Within r2SCAN with HSE06 band edges, Li on Cd's site in Cd2GeSiP4 (I-4) (site 2c at 0 0.5 0.25) is found to have an acceptor ionization energy (0/−) of 0.03 eV and a (0/−) level's depth below the conduction band minimum of 2.05 eV.
ordered Hg$_{0.25}$Cd$_{0.75}$Te (P-43m) was studied in r²SCAN, where its hole Fröhlich polaron binding energy equals 12 meV and its Fröhlich polaron binding energy E$_{p}$ (electron) equals 4 meV.
Within r2SCAN+D3(BJ), an atomically thin sheet of CuO$_{2}$ (R-3m) (1 monolayer) is found to have an energy of cleavage of 0.6 J m⁻².
ordered Mg$_{0.5}$Zn$_{0.5}$Cu (Fm-3m) was studied in r²SCAN, where its direction-averaged CLTE at room temperature (full QHA with r2SCAN) equals 24.7 ppm/°C and its fraction of the positive contribution to thermal expansion canceled by modes with negative Grüneisen parameters at room temperature (r2SCAN) equals 0.00 %.
A vanadium dopant on an In site in ordered In$_{0.5}$Al$_{0.5}$P (I-42d) was studied in r2SCAN with HSE06 band edges, where its (+/0) level relative to the valence band maximum equals 0.28 eV, its donor ionization energy (+/0) equals 2.08 eV, its acceptor ionization energy (0/−) equals 1.91 eV and its (0/−) level's depth below the conduction band minimum equals 0.45 eV.
Within DFT-LDA, 1T-PtSe2 (P-3m1) (-1% uniaxial strain along [11-20]) is found to have a calculated bandgap energy of 0.0 eV. Experimentally, PtSe2 (1T, P-3m1) has a band gap of 0.62 eV (film, bilayer, scanning tunneling spectroscopy).
Within r2SCAN+rVV10 with HSE06 band edges, cubic Ni(111) on cubic BP(110), fit 3 (remark: this method failed a lab check: a barrier's change between two metals on one substrate) is found to have a Schottky barrier height for electrons of 1.30 eV and a Schottky barrier height for holes of 0.654 eV.
Within r2SCAN+rVV10, Pnnm CuSe2(010) on I4/mmm TiGa3(001) is found to have a work of separation (WoS) of 2.37 J m⁻², a closest atomic contact across the interface of 2.45 Å and a ΔΦ (CuSe$_{2}$ relative to TiGa$_{3}$) of 0.928 eV.